Simulation summary

tetragonal Co2HoB2 (I4/mmm) by r2SCAN, from the Fermi surface => directionally averaged Drude plasma energy 4.48 eV
MAX-phase GaTi2N by r2SCAN, from the Fermi surface => directionally averaged Drude plasma energy 3.82 eV
Sc5Os2In4 (Pbam) by r2SCAN+rVV10, from the Fermi surface => directionally averaged Drude plasma energy 3.26 eV
monoclinic Ni2GeSi (P21/m) by r2SCAN, from the Fermi surface => directionally averaged Drude plasma energy 5.28 eV
MgHf3N4 (Pm-3m) by r2SCAN, from the Fermi surface => directionally averaged Drude plasma energy 6.71 eV